Computed values

We ran r2SCAN, harmonic on CsVO3 [Pbcm] and found that its zero-point energy by r2SCAN is 62.9 meV per atom and its vibrational entropy at 298 K by r2SCAN is 144.0 J/(mol K).

We ran r2SCAN+rVV10 on CoPt3Te8 [C2/m, no. 12] and found that its energy above hull is 0.0 meV/atom, its cohesive energy is 3.99 eV/atom, its states at Fermi level is 0.19 per eV per atom, its unenhanced Sommerfeld coefficient is 5.4 mJ/(mol K²), its density is 9.43 g/cm³ and its formation energy with spin-orbit coupling is -0.355 eV/atom.

We ran DFT-r2SCAN on Pd3Pt2Zn3 [Immm, no. 71] and found that its energy above hull is 57 meV/atom, its cohesive energy is 3.97 eV/atom, its states at Fermi level is 0.35 per eV per atom, its unenhanced Sommerfeld coefficient is 6.64 mJ/(mol K²), its density is 13.03 g/cm³ and its formation energy with spin-orbit coupling is -0.447 eV/atom.

When Zr2PdAl3 [R-3m, no. 166] is calculated with PBEsol+DMFT, the electronic heat capacity coefficient γ is 15.828 mJ/(mol K²).

When La5YN4 [C2/m, no. 12] is calculated with DFT-r2SCAN, the energy above hull is 65 meV/atom, the cohesive energy is 5.55 eV/atom, the states at Fermi level is 0.44 per eV per atom, the unenhanced Sommerfeld coefficient is 10.3 mJ/(mol K²) and the density is 6.42 g/cm³.

We ran r2SCAN+rVV10 on a-Al0.62Si0.21B0.17OxNy (N/(N+O) = 0.47) (remark: a learned potential made the glass) and found that its vibrational entropy at 300 K is 1.41 k_B per atom and its zero-point energy is 104 meV/atom.

We ran DFT-r2SCAN on K2Sb(CO3)(PO4) [P21/m, no. 11] and found that its isochoric heat capacity (50 K) is 58 J/(mol K), its isochoric heat capacity (100 K) is 115 J/(mol K), its isochoric heat capacity (200 K) is 174 J/(mol K), its isochoric heat capacity (298 K) is 208 J/(mol K), its isochoric heat capacity (600 K) is 260 J/(mol K) and its isochoric heat capacity (1000 K) is 282 J/(mol K).

We ran r2SCAN+rVV10 on La6BiAs2Te3 [C2/m] and found that its energy above hull is 13 meV/atom, its cohesive energy is 5.25 eV/atom, its states at Fermi level is 0.41 per eV per atom, its unenhanced Sommerfeld coefficient is 11.6 mJ/(mol K²), its density is 6.66 g/cm³ and its formation energy with spin-orbit coupling is -1.786 eV/atom.